Calculated properties

the study of adsorption in HSE06+D4 (starting from r2SCAN's structures) predicts that the (100) surface of orthorhombic LaFeO3 [Pnma] has an adsorption energy of OH by HSE06+D4 of 0.50 eV.